Calculated properties

Compound & Symmetry & Method & Result \\
\hline
CaPt$_2$BP & #107 & DFT-PBEsol & conventional cell volume 145.3 Å³; number of atoms in the cell 10 \\
RuFeAl2 & P4/mmm & DFT-PBEsol & unit cell volume 49.75 Å³; number of atoms in the cell 4; volume per atom 12.44 Å³ \\
Al$_3$As$_2$Sb & #186 & PET-OMat-S (machine-learned potential) & unit cell volume (12 atoms) 308.3 Å³ \\
Ge$_3$MoO$_6$ & #2 & r²SCAN+U+rVV10 & cell volume (20 atoms) 248.0 Å³ \\
Sr$_2$Si$_2$Se$_5$ & #14 & r²SCAN+rVV10 & unit cell volume (Z = 4) 925.9 Å³ \\
Co$_3$CAs & #63 & DFT-PBE & cell volume V (Z = 4) 209.6 Å³ \\
Zr4CSb2P & P-3m1 & OFR2 & unit-cell volume 154.4 Å³; number of atoms in the cell 8 \\
Cu3(SeO3)2I2 & C2/m & r²SCAN+U+rVV10 & unit cell volume 482.3 Å³; number of formula units Z 2 \\